Computed values

At the DFT-r2SCAN level, Pt$_2$PdGe (C2/m, monoclinic) shows a conventional cell volume (Z = 4) of 243.6 Å³. At the DFT-r2SCAN level, TmCd$_3$ (Cmcm, orthorhombic) shows a volume of the unit cell (16 atoms) of 359.7 Å³. At the DFT-r2SCAN level, Li9Si2Ge (Immm) shows a cell volume of 348.2 Å³ and a number of atoms in the cell of 24. At the r²SCAN+U level, CoAlO$_3$ (R-3, rhombohedral) shows a unit cell volume (hexagonal axes) of 256.2 Å³ and a number of atoms in the cell of 30.